Q: What does r²SCAN give for orthorhombic Au2Sn3Sr2 [No. 63]?
A: The ε″ (interband, 3 eV) is 12 and the ε″ (interband, 5 eV) is 5.7.

Task: estimate the r²SCAN result for K3Cm(PO4)2 [P21/m].
Answer: average Bader volume of K 18.1 Å³, average Bader volume of Cm 16.8 Å³, average Bader volume of P 2.8 Å³ and average Bader volume of O 15.4 Å³

Task: estimate the r²SCAN result for monoclinic As2BiLa4Sb [No. 10] (uniaxial strain ∥ [100]: -1.2%).
Answer: DOS near EF (about ±0.2 eV) 0.081 states/eV per atom, strain energy 1.188 meV/atom and uniaxial stress σ (positive in tension) -0.922 GPa

Task: estimate the r²SCAN result for triclinic C22Cs2Hg3 [No. 2] (remark: with most of the surface rearranged).
Answer: Wulff area ratio A_{hkl}/A_total for the dominant form 79 %

Task: estimate the r²SCAN result for Ba4InNb3O12 [Im-3m].
Answer: free-carrier plasma frequency 1.66 eV, square root of the mean-square Fermi velocity 2.29 ×10⁵ m/s, ρ0λ product 43.4 ×10⁻¹⁶ Ω m² and transport spin polarization 100 %

Q: What does r2SCAN+rVV10 give for orthorhombic NaRb2Se4V [No. 70]?
A: The volume is 32.7 A^3/atom.

Task: estimate the HSE result for YZrP2 [R-3m].
Answer: DOS near EF (about ±0.2 eV) 0.328 states/eV per atom and mean Fermi speed 7.335 10⁵ m/s

Task: estimate the GGA-PBEsol result for monoclinic Fe2Ni5Pd2 [No. 12] ((010) in-plane biaxial strain of -1.5%).
Answer: a-axis length 10.60 Å, b lattice parameter 3.640 Å, c 5.655 Å, density 9.907 g/cm3, mean nearest-neighbour (NN) spacing 2.429 Å and shortest Fe–neighbor distance in the first coordination shell 2.384 Å

Task: estimate the r2SCAN with HSE06 band edges result for O incorporated on the P sublattice in monoclinic Al2InP3 [No. 9] (Wyckoff position 4a at (0.14, 0.09, 0.39), chemical potentials most favourable to the defect) (remark: further charges may be stable).
Answer: formation energy with the Fermi level at midgap 2.39 eV

Task: estimate the r2SCAN+rVV10 with HSE06 band edges result for Br on Se's site in TeSe5 [C2] (site 4c at 0.11 0.61 0.34).
Answer: charge-state transition level (1+/0) referenced to the VBM 0.71 eV, charge-state transition level (1+/0) under the CBM 0.67 eV, charge-state transition level (0/1−) referenced to the VBM 0.85 eV and charge-state transition level (0/1−) under the CBM 0.53 eV

Q: What does the study of adsorption in BEEF-vdW (on RPBE's structures) give for a (111)-oriented surface of cubic Fe3In [No. 221]?
A: The BEEF-vdW ensemble uncertainty in the O adsorption energy is 0.27 eV.

Task: estimate the MS-PBEl result for orthorhombic Ag6Au2Bi [No. 71] (remark: doubtful).
Answer: DOS near EF (about ±0.2 eV) 0.254 states/eV per atom

Q: What does r²SCAN give for Zn2Cd2SSe2Te [Amm2]?
A: The density is 5.322 g/cm3, the mean nearest-neighbour (NN) spacing is 2.495 Å, the a-axis length is 4.183 Å, the b lattice parameter is 8.361 Å, the c is 12.01 Å and the mean nearest-neighbour (NN) distance of cadmium for a coordination number of 4 is 2.659 Å.

Task: estimate the r2SCAN+D3(BJ)-ATM result for Cs3Li3As2 [R-3m].
Answer: orientationally averaged effective hole mass (harmonic average) 1.927 m_e

Task: estimate the BEEF-vdW result for AuBe5-type Ni5U.
Answer: calculated band gap 0.00 eV

Task: estimate the r2SCAN+rVV10 result for C11H14O5 [P21].
Answer: electron DOS effective mass 2.1 m_e, CB effective density of states at 300 K 7.5e+19 per cm³, E_CB2 − E_CB1 0.11 eV, effective hole mass 13 m_e, valence band DOS mass 9.8 m_e and NV (300 K) 7.7e+20 per cm³